First-principles data

crystal	space group	method	result
LuN2Nb	P63/mmc, No. 194	HISS	conventional cell volume 91.82 Å³; number of formula units Z 2; volume per atom 11.48 Å³
Cu3Sn	P-6m2, No. 187	RPBE	unit-cell volume (Z = 1) 66.08 Å³
CdSc2SeTe3	P1, No. 1	DFT-LDA	unit cell volume 224.8 Å³; number of atoms in the cell 7; volume per atom 32.12 Å³
CFLa2	R-3m, No. 166	r²SCAN	volume of the conventional unit cell (hexagonal axes) 535.7 Å³; number of atoms in the cell 24; volume per atom 22.32 Å³
Ga2SSeTe	Cc, No. 9	GGA-PBEsol	unit-cell volume (Z = 4) 531.8 Å³; volume per atom 26.59 Å³
HfMnV	Imma, No. 74	GGA-PBEsol	volume of the conventional unit cell (Z = 4) 174.9 Å³; volume per atom 14.58 Å³
BaV3NS4	P21/c	r²SCAN	unit cell volume 1449 Å³; number of formula units Z 8; volume per atom 20.12 Å³
Sb2SeTe2	R3m, No. 160	PET-OMAD-S+D3(BJ) (machine-learned potential)	unit cell volume (hexagonal axes) 417.7 Å³; number of atoms in the cell 15